Calculated properties

We ran HSE on spinel Zr3N4 and found that its computed band gap is 1.57 eV. In experiments on Zr3N4 (cubic (c-Zr3N4), I-43d), the band gap is 1.6 eV.
We ran r²SCAN on CaSc2Au3 (No. 123) and found that its shear modulus is 32.7 GPa, its Young's modulus is 87.4 GPa, its Poisson ratio is 0.34, its density is 9.65 g/cm³, its hydrostatic bulk modulus is 88.7 GPa and its universal anisotropy index is 0.28.
When the (N_C–N_C) defect complex in 3C-SiC (No. 216) is calculated with HSE, the binding energy (positive if they attract) (Fermi level at the valence band's top) is -0.48 eV, the binding energy (positive if they attract) (Fermi level at mid-gap) is -0.48 eV, the binding energy (positive if they attract) (Fermi level at the conduction band's bottom) is -0.48 eV and the binding energy (positive if they attract) (between neutral defects) is -0.48 eV.
When Rb2Mn3S4 (Ibam) is calculated with r2SCAN+SOC, the magnetic anisotropy constant is 0.15 MJ/m³ and the magnetic anisotropy energy is 0.068 meV per magnetic atom.
We ran r2SCAN+U on Co7(TeO3)4Br6 (No. 15) and found that its other spins edge below the valence band top is 0.02 eV and its other spins edge above the conduction band bottom is 0.31 eV.
We ran r2SCAN+rVV10 on CuTeCl6 (No. 5) and found that its energy above hull is 67 meV/atom, its cohesive energy is 2.55 eV/atom, its density is 3.10 g/cm³ and its formation energy with spin-orbit coupling is -0.730 eV/atom.
When the RuIr2Te6(1 0 0) surface (No. 12) is calculated with r²SCAN, the surface energy is 0.67 J/m2.
We ran r²SCAN on NdNiIn (No. 189) and found that its interband ε2 (3 eV) is 13 and its interband ε2 (5 eV) is 6.0.